| crystal | space group | case | method | result |
|---|---|---|---|---|
| wurtzite ZnO | P63mc | Sn on Zn's site next to Sn on Zn's site | HSE06 | metastable (2+/3+) triple donor level above the valence band 1.49 eV; metastable (2+/3+) triple donor level below the conduction band 1.04 eV |
| Ca2LaBiO6 | P21/c | - | r²SCAN | effective hole mass along a direction tilted 2° from the normal to the a–b plane 1.4 m0; effective hole mass along a direction 2° from the a axis 4.7 m0; hole effective mass along [010] 4.7 m0 |
| 1T-NbSe$_2$ | - | [1-100] axis strained uniaxially by -2.4% | optB88-vdW | average DOS within approximately ±0.2 eV of the Fermi level 0.584 states/eV per atom; mean Fermi velocity ⟨v$_F$⟩ 4.632 10⁵ m/s |
| Ag2CdSnSe2S2 | C2 | - | r2SCAN+rVV10 and r2SCAN | max. longitudinal piezo coefficient e 0.35 C m⁻²; maximum longitudinal piezoelectric coefficient d$_{33}$* 9.8 pC/N; largest shear component of the piezoelectric strain tensor 18.5 pC/N; abs(d$_h$) 0.0 pC/N; maximum longitudinal piezoelectric voltage coefficient 95.1 mV m/N; highest thickness coupling coefficient k_t² 1.5 % |
| orthorhombic ordered CdS$_{0.75}$Te$_{0.25}$ | Amm2 | - | optB86b-vdW | V/N 27.7 Å^3/atom |
| antifluorite Rb2O | Fm-3m | electrons | r2SCAN with spin–orbit coupling | (S²σ/τ)_max at T = 300 K 2.5 ×10¹⁰ W/(m K² s); (S²σ/τ)_max at T = 600 K 6.9 ×10¹⁰ W/(m K² s); (S²σ/τ)_max at T = 900 K 12 ×10¹⁰ W/(m K² s) |
| monoclinic RbAgYCl$_6$ | C2 | - | r2SCAN+rVV10 | number of electrons in occupied 4p states per Rb atom 6.0; occupied Rb 4p band center relative to the valence band maximum -8.90 eV; number of electrons in occupied 4d states per Ag atom 9.5; occupied Ag 4d band center relative to the valence band maximum -3.06 eV; number of electrons in occupied 4d states per Y atom 1.6; number of electrons in occupied 3p states per Cl atom 5.5 |
| orthorhombic HfFeAl | Amm2 | - | r²SCAN | total DOS at the Fermi energy calculated with SOC 0.57 per eV per atom; cohesive energy E$_c$ including the spin-orbit interaction 5.13 eV/atom |
| tetragonal ordered Ge$_{0.625}$Si$_{0.375}$ | P-4m2 | - | GFN1-xTB (tight binding) | V/N 23.3 Å^3/atom |
| monoclinic BaU$_2$S$_5$ | P2$_1$/c | - | r²SCAN | energy above the hull (EAH) 0.0 meV/atom; atomization energy per atom 5.51 eV/atom; D$_{calc}$ 6.69 g/cc; formation energy with SOC -2.042 eV/atom |
| FeCo3Ni2 | P3m1 | (11-20) surface, 6.1 Å film | r²SCAN | average DOS within approximately ±0.2 eV of the Fermi level 0.828 states/eV per atom; spin polarization near E$_F$ -68.25 %; maximum site-projected spin moment 3.233 Bohr magnetons |
| tetragonal B$_7$N$_5$P$_2$ | I-4m2 | - | PBEsol | minimum optical phonon frequency ω$_{min}$ at the Γ point (imaginary modes negative) 210.7 1/cm |